According to r2SCAN+rVV10, Fr2PbTe2 (Ibam, No. 72) has an energy above hull of 0.0 meV/atom, a density of 5.87 g/cm³ and a formation energy with spin-orbit coupling of -0.888 eV/atom. At the r2SCAN+rVV10 level, AuICl4 (C2/c) shows an energy above hull of 24 meV/atom, a cohesive energy of 2.12 eV/atom, a density of 4.19 g/cm³ and a formation energy with spin-orbit coupling of -0.378 eV/atom. As measured, La6Ge3S14 (Dy6Ge2.5S14 type, P63) has a density of 4.6 g/cm³ (X-ray density). At the r2SCAN level, La6Ge3S14 (P3, No. 143) shows an energy above hull of 4 meV/atom, a cohesive energy of 5.14 eV/atom and a density of 4.51 g/cm³. According to r2SCAN, Ag2IrF6 (C2/m) has an energy above hull of 0.0 meV/atom, a cohesive energy of 3.51 eV/atom, a density of 6.53 g/cm³ and a formation energy with spin-orbit coupling of -1.516 eV/atom. At the r2SCAN level, BaAgInF6 (P312) shows an energy above hull of 64 meV/atom, a cohesive energy of 4.28 eV/atom and a density of 4.73 g/cm³. At the r2SCAN+rVV10 level, Cs3Ce2PaSe6 (C2/m) shows an energy above hull of 9 meV/atom, a cohesive energy of 4.70 eV/atom, a density of 5.58 g/cm³ and a formation energy with spin-orbit coupling of -1.856 eV/atom. According to r2SCAN, RbKNa2O2 (P-3m1, No. 164) has an energy above hull of 63 meV/atom, a cohesive energy of 2.75 eV/atom and a density of 3.16 g/cm³. At the r2SCAN+rVV10 level, K2AgPbBr5 (Cmc2_1, No. 36) shows an energy above hull of 7 meV/atom, a cohesive energy of 3.06 eV/atom, a density of 4.63 g/cm³ and a formation energy with spin-orbit coupling of -1.298 eV/atom. According to r2SCAN, SrEu(CN2)I2 (Cm, No. 8) has an energy above hull of 1 meV/atom, a cohesive energy of 4.76 eV/atom, a density of 4.35 g/cm³ and a formation energy with spin-orbit coupling of -1.366 eV/atom. At the r2SCAN+rVV10 level, P2NHF4 (P2_1/c, No. 14) shows an energy above hull of 132 meV/atom, a cohesive energy of 4.00 eV/atom and a density of 2.31 g/cm³. According to r2SCAN, Sr2RhIrO8 (P-1) has an energy above hull of 93 meV/atom, a cohesive energy of 4.77 eV/atom, a density of 5.70 g/cm³ and a formation energy with spin-orbit coupling of -1.540 eV/atom. According to r2SCAN+rVV10, K4Pa3UTe8 (R-3m, No. 166) has an energy above hull of 8 meV/atom, a cohesive energy of 4.32 eV/atom, a density of 6.17 g/cm³ and a formation energy with spin-orbit coupling of -1.160 eV/atom. At the r2SCAN+rVV10 level, Ba8P3NI4 (R-3m) shows an energy above hull of 32 meV/atom, a cohesive energy of 4.02 eV/atom, a density of 4.70 g/cm³ and a formation energy with spin-orbit coupling of -1.573 eV/atom. Measurements on Ta2O5 (rhombic) find a cohesive energy of 7.1745 eV per atom (0 K) and a density of 8.2 g/cm³. Measurements on Ta2O5 (β) find a formation enthalpy of -489 kcal/mol, or -3.029 eV/atom (powder, 298.15 K, combustion bomb calorimetry). At the r2SCAN level, Ta2O5 (C2/m, No. 12) shows an energy above hull of 14 meV/atom, a cohesive energy of 7.38 eV/atom, a density of 7.59 g/cm³ and a formation energy with spin-orbit coupling of -3.072 eV/atom. According to r2SCAN+rVV10, ThH2I2 (R-3m, No. 166) has an energy above hull of 14 meV/atom, a cohesive energy of 3.87 eV/atom, a density of 6.71 g/cm³ and a formation energy with spin-orbit coupling of -1.073 eV/atom. According to r2SCAN+rVV10, C20H12N4S2Se2 (P2_1/c, No. 14) has an energy above hull of 264 meV/atom, a cohesive energy of 5.22 eV/atom and a density of 1.98 g/cm³.